Task: estimate the DFT (r2SCAN) result for K₂Ag₂PuS₄ (space group C2/m).
Answer: nearest-neighbour bond length d(Ag–S) 2.50 Å, nearest-neighbour bond length d(Pu–S) 2.73 Å and nearest-neighbour bond length d(K–S) 3.24 Å

Q: What does r2SCAN shifted to the HSE06 gap give for Li₄MnSi₂S₇ (space group Cc)?
A: The photon energy hν at the 1 per micron onset of direct absorption is 4.25 eV, the calculated optical absorption onset relative to E_g is 0.08 eV, the photon energy hν at the 10 per micron onset of direct absorption is 5.13 eV, the α at 589 nm (direct transitions only) is 0.00 per μm and the photovoltaic efficiency limit of a 0.5 μm film from direct optical transitions is 0.0 %.

Task: estimate the DFT (r2SCAN) result for VCoPdPt (space group I-4m2).
Answer: CIELAB lightness L* 83, a* (CIELAB colour) 0.00, b* (CIELAB color) 2 and C* 2

Q: What does r2SCAN+rVV10 give for Ba₂ZrO₄(001) (I4/mmm) on top of aluminum arsenide (110) (F4̄3m)?
A: The work of separation W_sep is 0.779 J m-2, the shortest nearest-neighbor distance across the interface is 1.73 Å and the interface dipole (ID) is -2.59 eV.

Q: What does r2SCAN+rVV10 give for BaGd₂S₄ (space group Pnma) (at 300 K)?
A: The a-axis lattice thermal conductivity of a single 100 nm grain is 1.4 W/(m·K), the single-grain lattice thermal conductivity κ_l (b axis, 100 nm grain) is 3.4 W/(m·K) and the c-axis lattice thermal conductivity of a single 100 nm grain is 1.6 W/(m·K).

Q: What does r2SCAN+U give for Zn₂Al₃CrO₈ (space group R3̄m) (at 300 K)?
A: The size of cubic forces relative to harmonic forces in per cent for classical thermal motion is 13, the four-phonon percentage of the total scattering rate of heat-carrying phonons is 3 and the percent of lattice heat conduction due to interband phonon tunneling is 2.

Task: estimate the hybrid DFT (HSE06) result for the O_{P} defect in InSiP₃ (space group Pnma) (site 4c at 0.13 0.25 0.1).
Answer: charge-state transition level (1+/0) referenced to the VBM 0.49 eV and donor ionization energy (1+/0) 0.01 eV

Task: estimate the r2SCAN with HSE06 band edges result for titanium monosilicide/cadmium sulfide (0001) (remark: this method failed a lab check: a barrier's change between two contacts on one III–V crystal; this method failed a lab check: a barrier's change between two nitrides or other such compounds on Si or Ge).
Answer: E_c − E_F at the interface -0.14 eV and E_F − E_v at the interface 2.30 eV